{"formula": "tetragonal MgBeSn2As4", "sg": "I-4, no. 82", "xc": "G0W0@r2SCAN", "calculated G0W0 band gap used for the scissor correction of the spectrum [eV]": 1.41, "calculated electronic energy gap E_g in the G0W0 approximation [eV]": 1.41}